Calculated properties

[r2SCAN] Ta₃Hf₂Ba₄CsO₁₆ (space group #123): unit-cell volume = 397.0 Å³, number of formula units Z = 1
[r²SCAN+rVV10] In₅P₃S₃ (space group #25): cell volume (Z = 1) = 288.5 Å³
[r²SCAN+rVV10] RuRbCl₆ (space group #66): conventional cell volume (32 atoms) = 901.8 Å³
[PET-OMat-S (machine-learned potential)] Pd₂Ge (space group #194): volume of the conventional unit cell = 91.97 Å³, number of atoms in the cell = 6
[r2SCAN] Zn₃Ca (space group #63): cell volume (16 atoms) = 299.5 Å³
[LDA] WGeSi (space group Cm): volume of the conventional unit cell (24 atoms) = 336.1 Å³
[PBEsol] Ti₂HfS₆ (space group #12): cell volume (Z = 2) = 362.2 Å³
[PBEsol] BaSrCdB2O6 (space group Cm): unit cell volume = 281.9 Å³, number of atoms in the cell = 22
[r²SCAN0] Pd₇CdBrF₁₅ (space group #146): volume of the conventional unit cell (hexagonal axes, 72 atoms) = 954.7 Å³, volume per atom = 13.26 Å³
[r2SCAN] YLaH₆O₆ (space group #174): unit-cell volume = 130.9 Å³, number of formula units Z = 1
[LDA] GaIn₂Sb₃ (space group #156): unit cell volume (Z = 1) = 190.4 Å³
[PBE] TiCs₂Te₃ (space group #63): cell volume (24 atoms) = 1059 Å³, volume per atom = 44.12 Å³
[PBE] ScMnLa₂O₆ (space group #14): volume of the unit cell (Z = 2) = 260.0 Å³, volume per atom = 13.00 Å³
[r2SCAN] PtCr₃P₄ (space group #6): unit cell volume (Z = 1) = 111.8 Å³
[SevenNet-0 (machine-learned potential)] Al₃Co₃Nb₂TaLi₃ (space group #1): unit cell volume (24 atoms) = 327.0 Å³
[r2SCAN] Mo₂Si (space group #140): unit cell volume (Z = 4) = 173.5 Å³
[r²SCAN+U] Cr₂CuSrO₈ (space group #2): volume of the unit cell = 149.9 Å³, number of atoms in the cell = 12
[MACE-MPA-0+D3(BJ) (machine-learned potential)] antifluorite Na2S (space group Fm-3m): volume of the unit cell (12 atoms) = 270.4 Å³, volume per atom = 22.53 Å³
[r²SCAN+rVV10] V₂Cs₄Se₇ (space group #12): unit cell volume = 951.6 Å³, number of atoms in the cell = 26
[r²SCAN+rVV10] In₃AlGeO₈ (space group #8): unit cell volume (Z = 2) = 312.5 Å³
[optB88-vdW] WAu5 (space group P2/m): volume of the unit cell (Z = 1) = 107.0 Å³
[PBEsol] Bi₂CaGeO₆ (space group #146): conventional cell volume (hexagonal axes, 30 atoms) = 403.0 Å³
[r2SCAN] InAg₂Hf (space group #225): conventional cell volume (Z = 4) = 303.9 Å³
[r²SCAN+rVV10] LiMnO2 (space group Pmmn): volume of the conventional unit cell (8 atoms) = 72.08 Å³
[PBEsol] RbBrF2 (space group P63/mmc): cell volume V = 215.8 Å³, number of formula units Z = 2
[r2SCAN] Ti₄AlSe₄S₄ (space group #216): conventional cell volume (Z = 4) = 1112 Å³
[MACE-MPA-0 (machine-learned potential)] IrBiF₆ (space group #148): cell volume V (hexagonal axes, Z = 3) = 388.8 Å³, volume per atom = 16.20 Å³
[PET-OMAD-S (machine-learned potential)] MgCaSrPSb (space group #36): volume of the conventional unit cell (Z = 4) = 555.7 Å³
[PET-OMAD-S (machine-learned potential)] Ta₂Ba₂O₇ (space group #12): unit-cell volume (Z = 2) = 431.3 Å³
[GFN1-xTB (tight binding)] Al5As4Sb (space group R3m): unit cell volume (hexagonal axes) = 671.7 Å³, number of atoms in the cell = 30
[r2SCAN] OsNbLiGe (space group #216): cell volume = 228.9 Å³, number of atoms in the cell = 16
[MACE-MPA-0 (machine-learned potential)] Ta2NbAl9 (space group Fmmm): unit-cell volume (Z = 4) = 735.1 Å³